Calculated properties

compound & space group & case & method & remark & result \\
\hline
Ba$_{3}$Sr$_{2}$CaO$_{6}$ (barium strontium calcium oxide) & C2/m, No. 12 & calculated at 300 K & r2SCAN & - & lattice contribution to the thermal conductivity 2.2 W/(m·K); k$_{L}$ (no isotope scattering) 2.2 W/(m·K); lattice thermal conductivity including grain-boundary scattering (100 nm grains) 1.8 W/(m·K); lattice contribution to the thermal diffusivity 1.1 mm²/s; constant-volume heat capacity 2.05 MJ/(m³ K); anharmonic phonon linewidth as a percentage of phonon frequency (weighted by heat capacity) 7.2 \\
Nd3B2N4 & Immm & - & r2SCAN & - & absolute value of eQV_zz/h at the nitrogen nucleus 1.36 MHz; highest N NQR frequency 1.19 MHz \\
C$_{10}$H$_{6}$AgNO$_{2}$ & C2/c, No. 15 & - & r²SCAN+rVV10 & - & centre-to-centre layer separation in the crystal 3.17 Å; shortest interlayer contact 2.10 Å \\
Hf-Nb-In compound HfNb$_{2}$In & P4/mmm, No. 123 & - & LDA & - & volume per atom 18.4 Å3/atom \\
Mg$_{4}$Cd$_{2}$Te$_{3}$S$_{3}$ & P1, No. 1 & - & DSH+SOC & - & calculated lowest direct bandgap 2.929 eV \\
RbHg$_{2}$GaTe$_{4}$ (rubidium mercury gallium telluride) & I222, No. 23 & same cell size and shape as RbHg$_{2}$InTe$_{4}$ & HSE06 & - & calculated bandgap energy 1.99 eV \\
HgInS (mercury indium sulfide) & C2/m, No. 12 & - & r²SCAN+rVV10 & - & m*$_{DOS}$ (electrons) 0.70 m_0; conduction-band effective DOS at 300 K 1.5e+19 cm⁻³; CB1–CB2 separation 0.95 eV; hole effective mass 0.28 m_0; hole density-of-states effective mass 0.51 m_0; effective density of states at the valence band edge at 300 K 9.1e+18 cm⁻³ \\
CsInMo$_{2}$O$_{8}$ (cesium indium molybdenum oxide) & P$\bar{3}$m1, No. 164 & -1.2% uniaxial strain parallel to [11$\bar{2}$0] & r2SCAN & doubtful & directionally averaged hole effective mass (harmonic mean) 3.315 m_0 \\
tantalum ditelluride & R$\bar{3}$m, No. 166 & - & r²SCAN+rVV10 & - & volume-normalised absorption cross-section of a small spherical particle in water over 400–700 nm 16 μm²/μm³; volume-normalised absorption cross-section of a small spherical particle in water over 700–1350 nm 7.5 μm²/μm³ \\
tetragonal TaO$_{2}$(110)/tetragonal ZrSiSe(001) & - & - & r²SCAN+rVV10 & - & interfacial work of separation 0.514 J/m2; minimum interfacial distance 2.75 Å; work function difference (TaO$_{2}$ minus ZrSiSe) -1.18 eV \\
Li-Rh-In compound LiRh$_{4}$In$_{3}$ & I4/mmm, No. 139 & - & r2SCAN & - & principal EFG component V$_{zz}$ at the Li site 0.00 ×10²¹ V/m²; principal EFG component V$_{zz}$ at the Rh site 1.24 ×10²¹ V/m²; Rh-site field-gradient asymmetry parameter 0.42 \\
Co-Pd-Pt compound Co$_{4}$PdPt$_{4}$ & I4/mmm, No. 139 & - & r2SCAN & - & volume-normalised absorption cross-section of a small spherical particle in water over 400–700 nm 13 μm²/μm³; volume-normalised absorption cross-section of a small spherical particle in water over 700–1350 nm 2.6 μm²/μm³ \\
CsMg(NH)(NH$_{2}$) & Pnma, No. 62 & - & r2SCAN & - & c-axis electron effective mass 0.35 m_0; m$_{e}$*[010] 0.40 m_0; m$_{e}$* along a 0.43 m_0 \\
ScZr5N4 & C2/m & - & r2SCAN & - & unscreened Drude plasma energy 3.19 eV; smallest eigenvalue of the unscreened plasma frequency tensor 2.14 eV; lowest plasmon excitation energy 14.30 eV; opaque-surface solar absorptance α$_{sol}$ 47 %; daylight transmission at 10 nm thickness 30 %; width of the energy range where the principal components of Re ε differ in sign 0.00 eV \\
Ti-Zn-Al compound Ti$_{2}$Zn$_{3}$Al$_{3}$ & Pmmm, No. 47 & - & r2SCAN & - & nearest-neighbour bond length d(Ti–Al) 2.74 Å; Zn–Zn nearest-neighbor distance 2.74 Å; nearest-neighbour bond length d(Zn–Al) 2.75 Å \\
Cs3AgF4 & Immm & - & PET-MAD-S 1.6 (machine-learned potential) & - & volume per atom 24.3 Å3/atom \\
La$_{2}$Te$_{2}$S & Cmc2$_{1}$, No. 36 & - & r²SCAN+rVV10 & - & average Bader charge of La 1.81 e; average Bader charge of Te -1.18 e; average Bader charge of S -1.26 e \\
zinc tetraphosphide & P4$_{1}$2$_{1}$2, No. 92 & H interstitial defect (H$_{i}$), in the growth limit that most favours this defect & r²SCAN with HSE06 band edges & - & midgap formation energy 1.29 eV \\
a-Hf$_{0.8}$Mg$_{0.12}$Sr$_{0.08}$O$_{x}$N$_{y}$ (N/(N+O) = 0.06) & - & - & r²SCAN+rVV10 & a learned potential made the glass; this method failed its lab check; its conductivities tend to be low & Allen–Feldman (AF) thermal conductivity at T = 300 K 0.804 W/(m·K); thermal diffusivity a (T = 300 K) 0.322 mm²/s \\
Ba$_{2}$PmUO$_{6}$ (barium promethium uranium oxide) & Fm$\bar{3}$m, No. 225 & - & r²SCAN+U & - & U spin moment magnitude (with SOC, without 4f moments) 0.88 μB \\
GaAsSe3 & Cmc21 & - & rev-vdW-DF2 & - & volume per atom 23.0 Å3/atom \\
NiTeO$_{4}$ & I4$_{1}$md, No. 109 & - & r²SCAN+U & - & bulk modulus B 175 GPa \\
C16H13BrOS & Cc & - & r²SCAN+rVV10 & - & absolute value of eQV_zz/h at the sulfur nucleus 36.9 MHz; highest S NQR frequency 20.4 MHz; principal EFG component V$_{zz}$ at the Br site 72.0 ×10²¹ V/m²; Br-site field-gradient asymmetry parameter 0.11; absolute value of eQV_zz/h at the bromine nucleus 538 MHz; highest Br NQR frequency 269 MHz \\
a-O$_{0.6}$La$_{0.4}$ & - & Gd on the La site (Gd$_{La}$), site-averaged & r2SCAN & the same calculation in HSE06 failed its lab check; a learned potential made the glass & (+/0) level relative to the valence band maximum 0.08 eV; acceptor ionization energy (0/−) 3.29 eV \\